Computed values

Calculations on a (100)-oriented ordered SrSe<sub>0.8</sub>Te<sub>0.2</sub> surface (space group I4/m, No. 87) (film thickness 19.9 Å) with r2SCAN meta-GGA yield a surface electron affinity of 2.21 eV.
Calculations on the zinc ferrite (100) (Fd-3m)/AlGaAs<sub>2</sub> (100) (P-4m2) [zincblende (110)] interface with r2SCAN+rVV10 yield a W<sub>sep</sub> of 2.20 J m⁻², a smallest cross-interface atomic separation of 1.73 angstrom and an interface dipole Δ of 1.43 eV.
With r2SCAN + spin-orbit coupling, we obtain for p-type carriers in V<sub>2</sub>Te<sub>2</sub>O<sub>9</sub> (space group Fdd2, No. 43) a thermoelectric power (TEP) at room temperature with doping of 1e+18 per cubic centimetre of 687 uV/K, a thermoelectric power (TEP) at room temperature with doping of 1e+19 per cubic centimetre of 489 uV/K, a thermoelectric power (TEP) at room temperature with doping of 1e+20 per cubic centimetre of 292 uV/K and a thermoelectric power (TEP) at room temperature with doping of 1e+21 per cubic centimetre of 107 uV/K.
When MnAlF5 (Ama2) is measured, the density is 3.52 g/cm³ (pycnometry). With r2SCAN+U, we obtain for MnAlF<sub>5</sub> (space group C2/c, No. 15) an E<sub>hull</sub> of 13 meV/atom and a crystallographic density D<sub>x</sub> of 3.50 g/cm^3.
Calculations on LaNiCu<sub>2</sub> (space group R-3m, No. 166) with PBEsol+DMFT yield a largest long-lived d-shell local moment in the paramagnetic state of 0.145 μ_B, a maximum instantaneous local moment of a d shell of 0.985 μ_B and a quasiparticle mass enhancement of 1.289.
With r2SCAN+rVV10, we obtain for the copper germanide (100) (Pmmn)/AlInN<sub>2</sub> (110) (Pmc2<sub>1</sub>) [wurtzite (10-10)] interface a smallest cross-interface atomic separation of 1.99 angstrom and an interface dipole Δ of 0.71 eV.
With r2SCAN meta-GGA, we obtain for Zr<sub>4</sub>CN (space group C2/m, No. 12) a net magnetic moment μ of 0.00 Bohr magnetons per atom.
With r2SCAN+U, we obtain for CaV<sub>3</sub>O<sub>8</sub> (space group C2/m, No. 12) a net magnetic moment μ of 0.08 Bohr magnetons per atom.